r²SCAN+rVV10 gives FrCaBr3 (No. 221) an occupation n_4p per Br atom of 5.8 and an occupied Br 4p band centre relative to the VBM of -1.04 eV.

r2SCAN meta-GGA gives Sc3HfPt2 (No. 26) an occupation n_3d per Sc atom of 1.9, an occupied Sc 3d band center relative to the Fermi level of -1.95 eV, an occupation n_5d per Hf atom of 3.0, an occupied Hf 5d band center relative to the Fermi level of -2.20 eV, an occupation n_5d per Pt atom of 8.9 and an occupied Pt 5d band center relative to the Fermi level of -3.99 eV.

r2SCAN meta-GGA predicts that Mg4Ir2GeSi (No. 187) has an occupation n_5d per Ir atom of 8.4, an occupied Ir 5d band center relative to the Fermi level of -2.96 eV, an occupation n_4s per Ge atom of 1.6, an occupied Ge 4s band center relative to the Fermi level of -9.38 eV, an occupation n_4p per Ge atom of 3.4 and an occupied Ge 4p band center relative to the Fermi level of -3.73 eV.

r2SCAN meta-GGA gives AgCrTiS4 (No. 10) an occupation n_3p per S atom of 4.7 and an occupied S 3p band centre relative to the VBM of -3.37 eV.

r2SCAN meta-GGA predicts that Sr6HoSc(BO3)6 (R-3) has an occupation n_5d per Ho atom of 1.2, an occupied Ho 5d band centre relative to the VBM of -3.11 eV, an occupation n_3d per Sc atom of 1.2, an occupied Sc 3d band centre relative to the VBM of -3.24 eV, an occupation n_2p per B atom of 1.0 and an occupied B 2p band centre relative to the VBM of -4.04 eV.

r2SCAN meta-GGA gives CaYAg3 (No. 63) an occupation n_4d per Y atom of 2.0, an occupied Y 4d band center relative to the Fermi level of -2.08 eV, an occupation n_4d per Ag atom of 9.8 and an occupied Ag 4d band center relative to the Fermi level of -5.13 eV.

r2SCAN meta-GGA gives TiPd5Pt6 (No. 71) an occupation n_3d per Ti atom of 2.7, an occupied Ti 3d band center relative to the Fermi level of -2.89 eV, an occupation n_4d per Pd atom of 9.2, an occupied Pd 4d band center relative to the Fermi level of -2.84 eV, an occupation n_5d per Pt atom of 8.9 and an occupied Pt 5d band center relative to the Fermi level of -3.29 eV.

r²SCAN+rVV10 predicts that C2H8Cl2CuN4 (No. 15) has an occupation n_1s per H atom of 0.6, an occupied H 1s band centre relative to the VBM of -5.44 eV, an occupation n_3p per Cl atom of 5.6 and an occupied Cl 3p band centre relative to the VBM of -2.04 eV.

r2SCAN meta-GGA predicts that silicon(IV) oxide (SiO2) (No. 15) has an occupation n_3p per Si atom of 0.9, an occupied Si 3p band centre relative to the VBM of -4.53 eV, an occupation n_2p per O atom of 5.2 and an occupied O 2p band centre relative to the VBM of -2.64 eV.

r²SCAN+rVV10 predicts that BaSrSiS4 (P21/m) has an occupation n_5p per Ba atom of 6.0, an occupied Ba 5p band centre relative to the VBM of -12.01 eV, an occupation n_3p per Si atom of 2.3, an occupation n_3p per S atom of 5.1 and an occupied S 3p band centre relative to the VBM of -1.76 eV.

r2SCAN meta-GGA predicts that LaAuIn4 (No. 63) has an occupation n_5s per In atom of 1.2, an occupied In 5s band center relative to the Fermi level of -5.61 eV, an occupation n_5p per In atom of 2.0 and an occupied In 5p band center relative to the Fermi level of -3.31 eV.

r2SCAN meta-GGA predicts that CaCu2Ga2 (No. 139) has an occupation n_3d per Cu atom of 9.7, an occupied Cu 3d band center relative to the Fermi level of -3.29 eV, an occupation n_4s per Ga atom of 1.4, an occupied Ga 4s band center relative to the Fermi level of -6.51 eV, an occupation n_4p per Ga atom of 2.8 and an occupied Ga 4p band center relative to the Fermi level of -2.60 eV.

r²SCAN+rVV10 gives C20H22Mo2N2O8 (No. 2) an occupation n_2p per N atom of 3.2, an occupied N 2p band centre relative to the VBM of -5.26 eV, an occupation n_1s per H atom of 0.6, an occupied H 1s band centre relative to the VBM of -6.91 eV, an occupation n_4d per Mo atom of 4.5 and an occupied Mo 4d band centre relative to the VBM of -1.96 eV.

r2SCAN meta-GGA gives Sr2Pt3GaAl4 (P-4m2) an occupation n_3p per Al atom of 2.2 and an occupied Al 3p band center relative to the Fermi level of -3.26 eV.

r2SCAN meta-GGA gives ZrTiGa (P4/nmm) an occupation n_4p per Ga atom of 2.6 and an occupied Ga 4p band center relative to the Fermi level of -1.86 eV.

r2SCAN meta-GGA gives Sc3TiNi8 (R3m) an occupation n_3d per Sc atom of 2.0, an occupied Sc 3d band center relative to the Fermi level of -2.42 eV, an occupation n_3d per Ti atom of 2.9, an occupied Ti 3d band center relative to the Fermi level of -2.09 eV, an occupation n_3d per Ni atom of 8.8 and an occupied Ni 3d band center relative to the Fermi level of -2.22 eV.

r2SCAN meta-GGA gives Ca2Ag4Zn3Ga (P-4m2) an occupation n_4d per Ag atom of 9.8, an occupied Ag 4d band center relative to the Fermi level of -5.25 eV, an occupation n_3d per Zn atom of 10, an occupied Zn 3d band center relative to the Fermi level of -7.56 eV, an occupation n_4s per Ga atom of 1.6 and an occupied Ga 4s band center relative to the Fermi level of -6.17 eV.

r²SCAN+rVV10 predicts that Na2AgPaSe4 (P2/m) has an occupation n_4d per Ag atom of 9.9, an occupied Ag 4d band centre relative to the VBM of -3.35 eV, an occupation n_6d per Pa atom of 2.7, an occupation n_5f per Pa atom of 1.7, an occupied Pa 5f band centre relative to the VBM of -1.74 eV and an occupation n_4p per Se atom of 4.7.

r2SCAN meta-GGA gives Np3Rh4P4 (Immm) an occupation n_6d per Np atom of 2.6, an occupation n_5f per Np atom of 4.1, an occupied Np 5f band center relative to the Fermi level of -0.88 eV, an occupation n_4d per Rh atom of 8.3, an occupied Rh 4d band center relative to the Fermi level of -2.94 eV and an occupation n_3p per P atom of 3.4.

r2SCAN meta-GGA predicts that Ba3Rh2In2 (Pbcm) has an occupation n_5p per Ba atom of 5.9, an occupied Ba 5p band center relative to the Fermi level of -13.81 eV, an occupation n_4d per Rh atom of 8.7, an occupied Rh 4d band center relative to the Fermi level of -1.66 eV, an occupation n_5s per In atom of 1.5 and an occupied In 5s band center relative to the Fermi level of -5.46 eV.

r2SCAN meta-GGA predicts that Sc3Rh4Ga8 (Fm-3m) has an occupation n_3d per Sc atom of 2.0, an occupied Sc 3d band center relative to the Fermi level of -2.30 eV, an occupation n_4d per Rh atom of 8.3, an occupied Rh 4d band center relative to the Fermi level of -2.77 eV, an occupation n_4s per Ga atom of 1.1 and an occupied Ga 4s band center relative to the Fermi level of -7.06 eV.

r²SCAN+rVV10 predicts that C8H12B2N4O5 (No. 18) has an occupation n_2p per C atom of 2.7, an occupied C 2p band centre relative to the VBM of -4.71 eV, an occupation n_1s per H atom of 0.6, an occupied H 1s band centre relative to the VBM of -5.89 eV, an occupation n_2p per B atom of 1.3 and an occupied B 2p band centre relative to the VBM of -4.38 eV.

r2SCAN meta-GGA gives Nb3Co4B7 (No. 63) an occupation n_4d per Nb atom of 4.1, an occupied Nb 4d band center relative to the Fermi level of -3.75 eV, an occupation n_3d per Co atom of 7.8, an occupied Co 3d band center relative to the Fermi level of -2.40 eV, an occupation n_2p per B atom of 2.6 and an occupied B 2p band center relative to the Fermi level of -5.08 eV.

r2SCAN meta-GGA predicts that NdZnB5O10 (No. 14) has an occupation n_2p per O atom of 4.9 and an occupied O 2p band centre relative to the VBM of -3.04 eV.

r2SCAN meta-GGA predicts that Zr4C2SbP (P-6m2) has an occupation n_4d per Zr atom of 2.9, an occupation n_2p per C atom of 3.3, an occupied C 2p band center relative to the Fermi level of -3.17 eV, an occupation n_5s per Sb atom of 1.6, an occupied Sb 5s band center relative to the Fermi level of -10.01 eV and an occupation n_5p per Sb atom of 3.5.

r2SCAN meta-GGA predicts that Co2Rh5Pt2 (No. 12) has an occupation n_3d per Co atom of 7.6, an occupied Co 3d band center relative to the Fermi level of -2.88 eV, an occupation n_4d per Rh atom of 8.2, an occupied Rh 4d band center relative to the Fermi level of -2.89 eV, an occupation n_5d per Pt atom of 8.9 and an occupied Pt 5d band center relative to the Fermi level of -3.80 eV.

r2SCAN meta-GGA predicts that Ca14LaMg (No. 123) has an occupation n_5d per La atom of 3.1, an occupied La 5d band center relative to the Fermi level of -0.77 eV and an occupation n_4f per La atom of 0.038.

r²SCAN+U gives Pb3Fe2(PO4)4 (No. 14) an occupation n_6s per Pb atom of 1.9, an occupied Pb 6s band centre relative to the VBM of -5.05 eV, an occupation n_6p per Pb atom of 0.8, an occupied Pb 6p band centre relative to the VBM of -3.27 eV, an occupation n_3d per Fe atom of 5.6 and an occupied Fe 3d band centre relative to the VBM of -5.85 eV.

r²SCAN+rVV10 predicts that Ca2LaInTe4 (No. 10) has an occupation n_5s per Te atom of 1.7, an occupied Te 5s band center relative to the Fermi level of -11.33 eV, an occupation n_5p per Te atom of 4.9 and an occupied Te 5p band center relative to the Fermi level of -2.91 eV.

r2SCAN meta-GGA gives Ho2OsB6 (No. 55) an occupation n_5d per Ho atom of 2.1, an occupied Ho 5d band center relative to the Fermi level of -4.29 eV, an occupation n_5d per Os atom of 6.7, an occupied Os 5d band center relative to the Fermi level of -3.69 eV, an occupation n_2p per B atom of 2.5 and an occupied B 2p band center relative to the Fermi level of -4.65 eV.

r²SCAN+rVV10 predicts that cesium triiodogermanate (CsGeI3) (No. 160) has an occupation n_5p per Cs atom of 6.0, an occupied Cs 5p band centre relative to the VBM of -8.79 eV, an occupation n_4s per Ge atom of 1.9, an occupied Ge 4s band centre relative to the VBM of -7.44 eV, an occupation n_4p per Ge atom of 2.0 and an occupation n_5p per I atom of 5.3.

r²SCAN+U gives NiCo2Mn3(PO4)6 (No. 1) an occupation n_3d per Ni atom of 8.2, an occupied Ni 3d band centre relative to the VBM of -1.66 eV, an occupation n_3d per Co atom of 7.1, an occupied Co 3d band centre relative to the VBM of -2.77 eV, an occupation n_3d per Mn atom of 4.8 and an occupied Mn 3d band centre relative to the VBM of -4.86 eV.